First-principles data

| Formula | Symmetry | Case | Method | Remark | γ [mJ/(mol K²)] |
|---|---|---|---|---|---|
| NbCoP | No. 189 | - | PBEsol+DMFT | - | 5.943 |
| Sc5Co4Ga | No. 123 | under uniaxial strain of +1.6% in the [100] direction | PBEsol+DMFT | - | 19.50 |
| WCo7 | No. 225 | - | PBEsol+DMFT | - | 75.624 |
| BaRh2Mg3 | No. 191 | - | PBEsol+DMFT | - | 7.722 |
| RuPtO4 | No. 14 | - | PBEsol+DMFT | - | 21.126 |
| Nb2ZrSe4Te2 | No. 164 | - | PBEsol+DMFT | - | 15.768 |
| Sc3Co2Zn | No. 123 | - | PBEsol+DMFT | not the ground state | 13.008 |
| V4SiTe8 | No. 216 | - | PBEsol+DMFT | - | 108.78 |
| Ni7Ge | No. 225 | +1.2% equibiaxial strain in (001) | PBEsol+DMFT | - | 81.84 |
| HfCo2Sn | Pm-3m | - | PBEsol+DMFT | - | 20.856 |
| Mo2Ru3Ni | No. 187 | - | PBEsol+DMFT | - | 22.278 |
| SrCa5V4O14 | No. 38 | - | PBEsol+DMFT | - | 28.87 |
| ScRhAu2(100) | No. 119 | 8.1 Å slab | PBEsol+DMFT | - | 3.628 |
| HfTi3P4 | Pm-3m | on the lattice of HfZr3P4 | PBEsol+DMFT | - | 18.312 |
| Sc2Ru2Al | Immm | -0.8% biaxial strain in the (001) plane | PBEsol+DMFT | - | 9.515 |
| MnFeSn2 | P4/mmm | - | PBEsol+DMFT | not the ground state | 45.08 |
| B19 TiPt | Pmma | +4.5% uniaxial strain along [010] | PBEsol+DMFT | - | 7.398 |
| W2Nb2SSe7 | No. 156 | - | PBEsol+DMFT | - | 15.89 |
| Ti2GeO | No. 166 | - | PBEsol+DMFT | - | 8.472 |
| RhSn2 | No. 225 | - | PBEsol+DMFT | - | 2.745 |
| Pd9Ni2Au | P4/mmm | at 3 GPa | PBEsol+DMFT | - | 48.95 |
| Sc2Pd2Sn | R-3m | - | PBEsol+DMFT | - | 2.420 |
| CoNi5Al | I4mm | - | PBEsol+DMFT | - | 111.09 |
| Nb4GaC2 | R-3m | - | PBEsol+DMFT | - | 8.386 |